Simulation summary

CaScAu₂Ga₂ (P3̄m1, No. 164), with the lattice vectors of SrScAu₂Ga₂ / BEEF-vdW / calculated band gap 0.00 eV